First-principles data

According to r²SCAN+rVV10, the single-layer MoSi2N4/osmium(0001) interface has a rigid work of separation of 0.446 J m-2, a vertical separation dz at the interface of 3.437 Å, a contact work function of 5.399 eV and a sheet-induced vacuum level shift of -0.896 eV.